First-principles data

Formula, Symmetry, Method, Result
KSbO3, R-3, DFT (r2SCAN), cell volume V (hexagonal axes) 462.0 Å³; number of atoms in the cell 30
TaW7As8, "Cm, monoclinic", DFT (PBEsol), unit cell volume 519.1 Å³; number of formula units Z 2; volume per atom 16.22 Å³
beta-strontium disilicide, -, DFT (PBE), conventional cell volume (Z = 4) 275.7 Å³
Y3Cu2Zn4, "C2/m, monoclinic", MACE-MPA-0 (machine-learned potential), conventional cell volume 357.8 Å³; number of formula units Z 2; volume per atom 19.88 Å³